## Pd₃SnO₈ (C2/m)
HSE06 results
calculated direct band gap: 2.86 eV

## BeO(10−10)/Sb(0001) interface
r2SCAN+rVV10 results
remark: this method failed a lab check: a work of adhesion's change between two substrates
ideal work of separation (W_sep): 0.28 J/m²
work of adhesion (limited to the metal's work of cohesion): 0.28 J/m²
Young contact angle θ_Y: 94 degrees

## LiTaSe₃ (R3c)
HSE06 results
minimum optical phonon frequency ω_min at the Γ point (imaginary modes negative): 57.71 cm^-1

## LaRuC₂ (Cmcm)
r2SCAN results
remark: metallic, and in good metals electrons carry most of the heat
ratio of bulk to shear moduli (K/G): 1.96
longitudinal sound velocity: 5.91 km s⁻¹
shear sound velocity: 3.26 km s⁻¹
average sound velocity: 3.63 km s⁻¹
characteristic Debye temperature Θ: 445 K
minimum lattice thermal conductivity: 1.2 W m-1 K-1